First-principles data

formula, symmetry, functional, remark, Pugh's ratio B/G, longitudinal sound velocity [km s⁻¹], transverse elastic wave velocity vt [km s⁻¹], average sound velocity [km s⁻¹], T_Debye [K], "κL,min [W/(m·K)]"
CoIrPt6, I4/mmm, r2SCAN meta-GGA, "metallic, and in good metals electrons carry most of the heat", 2.69, 4.49, 2.24, 2.51, 305, 0.83
cobalt ruthenium oxide CoRuO4, No. 14, r2SCAN+U, -, 2.15, 7.56, 4.05, 4.52, 620, 1.8
scandium iron platinum silicide Sc2FePt3Si4, No. 115, r2SCAN meta-GGA, "metallic, and in good metals electrons carry most of the heat", 3.42, 4.93, 2.26, 2.55, 303, 0.84
LaCuZnFeO6, No. 7, r2SCAN+U, -, 3.02, 5.43, 2.60, 2.92, 390, 1.2
Ni-Bi compound Ni2Bi3, No. 167, r2SCAN meta-GGA, "metallic, and in good metals electrons carry most of the heat", 2.39, 3.41, 1.77, 1.98, 210, 0.49